{"formula": "Ca3SiSe5", "sg": "P21, No. 4", "xc": "r²SCAN", "conventional cell volume (Z = 8) [Å³]": 2066}
{"formula": "Cu2MgSiTe4", "sg": "Amm2, No. 38", "xc": "GGA-PBEsol", "conventional cell volume (16 atoms) [Å³]": 438.5}